Calculated properties

compound; symmetry; functional; result
LiAl2PN4; I-42m, tetragonal; r2SCAN+SOC; "magnitude of the valence-band spin splitting 0.00 meV; CB spin splitting 0.00 meV"
Ag2Nb2(P2O7)3; P63/m; r2SCAN+SOC; "magnitude of the valence-band spin splitting 0.00 meV; coefficient α of the SOC-induced valence-band spin splitting 0.00 eV Å; CB spin splitting 0.00 meV; conduction-band spin-splitting coefficient α 0.00 eV Å"
YScCF2; P3m1; r2SCAN+SOC; "magnitude of the valence-band spin splitting 0.00 meV; CB spin splitting 0.00 meV"
Sr3Ta2O8; R-3m, rhombohedral; r2SCAN+SOC; "magnitude of the valence-band spin splitting 0.00 meV; coefficient α of the SOC-induced valence-band spin splitting 0.00 eV Å; CB spin splitting 0.00 meV; conduction-band spin-splitting coefficient α 0.00 eV Å"